Computed values

Formula, Symmetry, Functional, Result
ZrMgSb2, P-3m1, r2SCAN+rVV10, 4d-projected electron count per Zr site in the occupied bands 3.0; centroid of the occupied Zr 4d PDOS (E_F = 0) -2.52 eV; 5s-projected electron count per Sb site in the occupied bands 1.7; centroid of the occupied Sb 5s PDOS (E_F = 0) -9.52 eV; 5p-projected electron count per Sb site in the occupied bands 4.1; centroid of the occupied Sb 5p PDOS (E_F = 0) -2.72 eV
C6H11I3N2, P-1, r2SCAN+rVV10, 2p-projected electron count per C site in the occupied bands 2.9; occupied C 2p band center relative to the valence band maximum -5.63 eV; 1s-projected electron count per H site in the occupied bands 0.7; occupied H 1s band center relative to the valence band maximum -6.01 eV; 2p-projected electron count per N site in the occupied bands 2.9; occupied N 2p band center relative to the valence band maximum -6.33 eV
ZrSc2La, R3m, DFT-r2SCAN, 4d-projected electron count per Zr site in the occupied bands 3.1; centroid of the occupied Zr 4d PDOS (E_F = 0) -1.15 eV
In6Rh4Y, I-42m, DFT-r2SCAN, 5p-projected electron count per In site in the occupied bands 1.8; centroid of the occupied In 5p PDOS (E_F = 0) -2.83 eV
Tl2PtI6O18, R-3, DFT-r2SCAN, 6s-projected electron count per Tl site in the occupied bands 1.9; occupied Tl 6s band center relative to the valence band maximum -2.28 eV; 6p-projected electron count per Tl site in the occupied bands 0.5; occupied Tl 6p band center relative to the valence band maximum -3.28 eV; 5d-projected electron count per Pt site in the occupied bands 7.6; occupied Pt 5d band center relative to the valence band maximum -3.66 eV
SbAs3, R3m, r2SCAN+rVV10, 5s-projected electron count per Sb site in the occupied bands 1.8; centroid of the occupied Sb 5s PDOS (E_F = 0) -9.49 eV; 5p-projected electron count per Sb site in the occupied bands 2.9; centroid of the occupied Sb 5p PDOS (E_F = 0) -4.05 eV; 4s-projected electron count per As site in the occupied bands 1.8; centroid of the occupied As 4s PDOS (E_F = 0) -11.19 eV
Al8PdHf2, P4/mmm, DFT-r2SCAN, 5d-projected electron count per Hf site in the occupied bands 3.5; centroid of the occupied Hf 5d PDOS (E_F = 0) -2.95 eV; 4d-projected electron count per Pd site in the occupied bands 9.3; centroid of the occupied Pd 4d PDOS (E_F = 0) -5.26 eV; 3p-projected electron count per Al site in the occupied bands 2.1; centroid of the occupied Al 3p PDOS (E_F = 0) -4.18 eV
Al4AgCu3Y2, P-4m2, DFT-r2SCAN, 4d-projected electron count per Y site in the occupied bands 2.2; centroid of the occupied Y 4d PDOS (E_F = 0) -2.04 eV; 3d-projected electron count per Cu site in the occupied bands 9.7; centroid of the occupied Cu 3d PDOS (E_F = 0) -3.52 eV; 4d-projected electron count per Ag site in the occupied bands 9.7; centroid of the occupied Ag 4d PDOS (E_F = 0) -5.77 eV